Task: estimate the r²SCAN result for MnAuSn2 in P-3m1.
Answer: magnetic moment 0.00 μB per formula unit

Task: estimate the r2SCAN+rVV10 result for As5F3 in P-3.
Answer: magnetic moment 0.00 μB per formula unit

Task: estimate the r²SCAN result for ZrBe2 in P6/mmm.
Answer: magnetic moment 0.00 μB per formula unit

Q: What does r²SCAN give for thorium nitride fluoride (ThNF) in F-43m?
A: The magnetic moment is 0.00 μB per formula unit.

Q: What does r2SCAN+rVV10 give for Bi2SbTe5 in P4/mmm?
A: The magnetic moment is 0.00 μB per formula unit.

Q: What does r2SCAN+U give for LiOsWO6 in P-421m?
A: The magnetic moment is 0.00 μB per formula unit.

Task: estimate the r2SCAN+U result for V2MoO6 in P42/mnm.
Answer: magnetic moment 4.00 μB per formula unit

Q: What does r2SCAN0 give for HgMnS2 in Cm?
A: The magnetic moment is 0.00 μB per formula unit.

Q: What does PBEsol give for Ti2CF2 in P-3m1?
A: The magnetic moment is 0.00 μB per formula unit.

Task: estimate the r²SCAN result for Mn3S4 in I41/amd.
Answer: magnetic moment 0.00 μB per formula unit

Q: What does r²SCAN give for YRh2Si2 in I4/mmm?
A: The magnetic moment is 0.00 μB per formula unit.

Task: estimate the r2SCAN+rVV10 result for WTe3O9 in P-3.
Answer: magnetic moment 0.00 μB per formula unit

Task: estimate the r2SCAN+U result for CrP2O7 in C2.
Answer: magnetic moment 2.0 μB per formula unit

Q: What does r2SCAN+rVV10 give for YPdAg in Pnma?
A: The magnetic moment is 0.00 μB per formula unit.

Task: estimate the r²SCAN result for Nd2Ni2Rh in Cmce (remark: 4f moments left out).
Answer: magnetic moment 0.00 μB per formula unit

Task: estimate the HSE12s result for L10 MnPd in P4/mmm.
Answer: magnetic moment 0.00 μB per formula unit

Task: estimate the r2SCAN+D4 result for P4S3Br2 in P21/m.
Answer: magnetic moment 0.00 μB per formula unit

Q: What does HSE06 give for Ba3FeSn2O9 in P-3m1?
A: The magnetic moment is 4.00 μB per formula unit.

Task: estimate the PBEsol result for BaLaFeRuO6 in P-42c (remark: another spin order may be lower).
Answer: magnetic moment 5.00 μB per formula unit

Task: estimate the r2SCAN+U result for CrV3O8 in P1.
Answer: magnetic moment 5.00 μB per formula unit

Q: What does HISS give for PdFe3CuNi2 in P1 (remark: another spin order may be lower)?
A: The magnetic moment is 11.50 μB per formula unit.

Q: What does r²SCAN give for Al2SiN3 in Pmn21?
A: The magnetic moment is 0.00 μB per formula unit.

Task: estimate the r²SCAN result for CuHAsO4 in Pc.
Answer: magnetic moment 0.00 μB per formula unit

Q: What does r²SCAN give for Ba4Pd3Si5 in P-6m2?
A: The magnetic moment is 0.00 μB per formula unit.